## beta-diniobium carbide
PBEsol results
average DOS within approximately ±0.4 eV of the Fermi level: 0.486 states/eV per atom

## AgAlSi₃O₈ [P-1]
r²SCAN results
vibrational Helmholtz free energy at 50 K: 93 meV/atom
vibrational Helmholtz free energy at 100 K: 91 meV/atom
vibrational Helmholtz free energy at 200 K: 82 meV/atom
vibrational Helmholtz free energy at 298 K: 67 meV/atom
vibrational Helmholtz free energy at 600 K: -10 meV/atom
vibrational Helmholtz free energy at 1000 K: -163 meV/atom

## Lu₂ZrO₅ [C2/c]
r2SCAN+rVV10 results
calculated direct gap E_g,dir: 4.682 eV

## platinum(110)/single-layer α-In₂Se₃ (octahedral indium down) contact
r2SCAN+rVV10 results
unrelaxed work of separation W_sep: 1.681 J/m^2
interface distance d: 2.118 Å
contact work function: 5.310 eV
shift of the vacuum level caused by the 2D overlayer: -1.279 eV

## AgGa₂Se₄ [I-4]
HSE06 results
calculated VBM–CBM gap: 0.00 eV

## ordered Cd₀.₅Zn₀.₅Te [Cm], mobile holes (h⁺)
r2SCAN + SOC results
Seebeck coefficient α for a doping density of 1e+18/cm³ at room temperature: 439 μV K⁻¹
Seebeck coefficient α for a doping density of 1e+19/cm³ at room temperature: 254 μV K⁻¹
Seebeck coefficient α for a doping density of 1e+20/cm³ at room temperature: 106 μV K⁻¹
Seebeck coefficient α for a doping density of 1e+21/cm³ at room temperature: 31 μV K⁻¹

## HfV₆P₄ [P-6m2]
r²SCAN results
shear modulus G: 87.2 GPa
modulus of elasticity: 226 GPa
Poisson's ratio ν: 0.30
volumetric mass density: 6.79 g/cm^3
B: 184 GPa
elastic anisotropy index Aᵁ: 0.50

## P2₁/m tantalum triselenide (10-2)/R-3m LaCuO₂(01-12)
r2SCAN+rVV10 results
minimum distance across the interface d_min: 3.05 Å
interface dipole: 1.10 eV